DFT results

Task: estimate the PBEsol result for GaAl2As2Sb [I-4m2, No. 119].
Answer: elastic modulus C13 47.41 GPa, elastic modulus C33 97.59 GPa, elastic modulus C44 44.58 GPa, VRH Poisson's ratio 0.265, hardness (Vickers, empirical estimate) 5.377 GPa and longitudinal acoustic velocity (polycrystalline average) 5.033 km s⁻¹

Task: estimate the r²SCAN+rVV10 result for SrFeGe [P4/nmm, No. 129].
Answer: mean Sr Bader volume 20.9 Å^3, mean Fe Bader volume 15.1 Å^3 and mean Ge Bader volume 31.1 Å^3

Task: estimate the r2SCAN result for Ca5MnN5 [Pbcm, No. 57].
Answer: distance to the convex hull 0.0 meV/atom, cohesive energy 4.44 eV atom⁻¹ and theoretical density 3.26 g/cc

Task: estimate the r2SCAN result for La4RhGa3 [Pmm2, No. 25].
Answer: La 5d orbital occupancy per atom 2.1, mean energy of the filled lanthanum 5d states measured from the Fermi level -1.60 eV, La 4f orbital occupancy per atom 0.1, mean energy of the filled lanthanum 4f states measured from the Fermi level -1.25 eV, Rh 4d orbital occupancy per atom 8.4 and mean energy of the filled rhodium 4d states measured from the Fermi level -2.43 eV

Q: What does r²SCAN+rVV10 give for the (010) surface of V9Cu [Cmmm] (7.9 Å film)?
A: The surface energy γ is 2.8 J m⁻².

Task: estimate the r²SCAN with HSE06 band edges result for a substitutional Cl impurity at the O site in MoO3 (molybdenum trioxide) [P63/m, No. 176] (lattice site 6h, frac. coords 0.01 0.28 0.25, host decomposition products as atomic reservoirs) (remark: further charges may be stable).
Answer: E_form at the VBM (q = +1) -0.58 eV and E_form at the VBM (q = 0) 2.22 eV

Task: estimate the PET-OMat-S (machine-learned potential) result for K5Co2S4Br [I4mm, No. 107].
Answer: bulk elastic modulus 26 GPa

Q: What does r²SCAN+rVV10 give for Tl2HoErSe4 [P2/m, No. 10] (remark: 4f levels left out)?
A: The distance to the convex hull is 0.0 meV/atom, the theoretical density is 7.83 g/cc and the energy of formation including the spin-orbit interaction is -1.569 eV atom⁻¹.

Task: estimate the r2SCAN result for the (0 1 0) facet of K2Ir3Ge2As [Cmcm, No. 63].
Answer: surface energy γ 0.3 J m⁻²

Task: estimate the r2SCAN result for Ti4AsSe5 [C2/m].
Answer: heat of formation -1.2 eV atom⁻¹

Task: estimate the r²SCAN+rVV10 result for Rb3Au2TlBi2 [Pm].
Answer: distance to the convex hull 34 meV/atom, cohesive energy 2.56 eV atom⁻¹, theoretical density 7.38 g/cc and energy of formation including the spin-orbit interaction -0.337 eV atom⁻¹

Task: estimate the r²SCAN+rVV10 result for CdC2H3PO3·H2O [Pmn21, No. 31].
Answer: calculated smallest direct gap 4.55 eV

Q: What does HSE06 give for WPd3 [I4/mmm, No. 139] (5 GPa)?
A: The electronic DOS in a window of about ±0.2 eV centered on the Fermi energy is 0.481 states/eV per atom and the avg. Fermi velocity vF is 5.393 10⁵ m/s.

Q: What does BLYP give for HfSeH2 [R3m] (-0.75% biaxial strain in the (0001) plane)?
A: The softest optical mode frequency at q = 0 (negative if unstable) is 156.6 cm⁻¹.

Q: What does r2SCAN give for CV2 [P-3m1, No. 164]?
A: The softest optical mode frequency at q = 0 (negative if unstable) is 217.4 cm⁻¹.

Q: What does HSE06 with spin–orbit coupling give for YbMgGa4 [P-6m2, No. 187]?
A: The intrinsic electrical conductivity divided by the relaxation time at 300 K is 290 ×10¹⁸ per Ω m s, the intrinsic electrical conductivity divided by the relaxation time at 600 K is 290 ×10¹⁸ per Ω m s and the intrinsic electrical conductivity divided by the relaxation time at 900 K is 290 ×10¹⁸ per Ω m s.